Ti3O (R-3c, rhombohedral) was studied in PBEsol, where its cell volume (hexagonal axes, 24 atoms) equals 318.2 Å³. SrHg2In2 (I4/mmm) was studied in r²SCAN+rVV10, where its cell volume equals 265.8 Å³ and its number of atoms in the cell equals 10. Within r²SCAN, SrScO (P4/nmm, tetragonal) is found to have a cell volume (Z = 2) of 122.2 Å³ and a volume per atom of 20.37 Å³. SmNiAs (P-6m2) was studied in r²SCAN, where its cell volume equals 57.09 Å³ and its number of formula units Z equals 1. Within r²SCAN+rVV10, SnIF (Pmn21) is found to have a cell volume (6 atoms) of 160.0 Å³. Within r²SCAN, Au2ZrAl (Fm-3m) is found to have a cell volume (Z = 4) of 289.0 Å³ and a volume per atom of 18.06 Å³. Within HSE06, CsTmS2 (P63/mmc) is found to have a cell volume of 227.4 Å³, a number of formula units Z of 2 and a volume per atom of 28.42 Å³. Within r²SCAN+rVV10, CsLiCl2 (P4/nmm) is found to have a cell volume (8 atoms) of 221.3 Å³ and a volume per atom of 27.66 Å³. CdHg2ZnS4 (I-42m, tetragonal) was studied in PET-OMAD-S (machine-learned potential), where its cell volume (16 atoms) equals 375.3 Å³. Within TM, HfPt6Ga (P4/mmm) is found to have a cell volume of 122.2 Å³ and a number of atoms in the cell of 8. HfTaSi (Ima2) was studied in r²SCAN, where its cell volume (Z = 4) equals 205.5 Å³ and its volume per atom equals 17.13 Å³. Within MACE-MPA-0 (machine-learned potential), TiCo2Ga3 (Cmcm, orthorhombic) is found to have a cell volume of 335.0 Å³ and a number of atoms in the cell of 24. MnTe (Cm) was studied in r²SCAN, where its cell volume (Z = 4) equals 230.4 Å³. Within MACE-MPA-0 (machine-learned potential), Li2TaNbO6 (C2/c, monoclinic) is found to have a cell volume of 506.0 Å³ and a number of formula units Z of 4. Within PBE+D3, NdPO4 (P21/c) is found to have a cell volume (Z = 4) of 296.2 Å³ and a volume per atom of 12.34 Å³. Within r²SCAN, Zn28PdO30 (P3, trigonal) is found to have a cell volume (Z = 1) of 697.4 Å³. SrMg4Hg3Si8P16 (I-4, tetragonal) was studied in r²SCANh, where its cell volume equals 1372 Å³ and its number of formula units Z equals 2. Within r²SCAN, La3Fe2Co6Ni (R-3m) is found to have a cell volume (hexagonal axes, 36 atoms) of 571.3 Å³. Within r²SCAN, Nb2Ni3Ga (P6_3/mmc, hexagonal) is found to have a cell volume of 160.0 Å³, a number of atoms in the cell of 12 and a volume per atom of 13.33 Å³. Rb4ZnSb2 (R-3m, rhombohedral) was studied in HSE06, where its cell volume (hexagonal axes, 21 atoms) equals 1018 Å³. Within r²SCAN, GdGaSn2 (Cmcm, orthorhombic) is found to have a cell volume of 407.8 Å³ and a number of formula units Z of 4. SrFe2O6 (P-31m) was studied in SevenNet-0 (machine-learned potential) (remark: not the ground state), where its cell volume (Z = 1) equals 118.2 Å³. Ca2SbAu (I4/mmm, tetragonal) was studied in PBEsol, where its cell volume (Z = 2) equals 201.7 Å³. Na2In2GeSe6 (Cc, monoclinic) was studied in r²SCAN, where its cell volume (44 atoms) equals 1292 Å³. fluorite TiO2 (Fm-3m) was studied in PET-OMAD-S (machine-learned potential), where its cell volume equals 109.0 Å³ and its number of formula units Z equals 4. La5Sc3O12 (P-1, triclinic) was studied in r²SCAN, where its cell volume equals 287.6 Å³ and its number of atoms in the cell equals 20. Within HSEsol, LaNiF6 (R-3, rhombohedral) is found to have a cell volume (hexagonal axes) of 274.3 Å³ and a number of atoms in the cell of 24. Within PET-OMat-S (machine-learned potential), Ti2Al (P-62m, hexagonal) is found to have a cell volume (6 atoms) of 101.1 Å³ and a volume per atom of 16.86 Å³. Within PBE, Nb6SiC2N3 (Amm2, orthorhombic) is found to have a cell volume (Z = 2) of 292.2 Å³ and a volume per atom of 12.18 Å³. Within r²SCAN, CoCu2Ga7 (P4/mnc, tetragonal) is found to have a cell volume of 584.4 Å³, a number of formula units Z of 4 and a volume per atom of 14.61 Å³. Y4Se5 (I4/m, tetragonal) was studied in r²SCAN, where its cell volume equals 470.7 Å³ and its number of atoms in the cell equals 18. Within LDA, ordered NaI0.25Br0.75 (Pm-3m, cubic) is found to have a cell volume of 207.5 Å³ and a number of atoms in the cell of 8.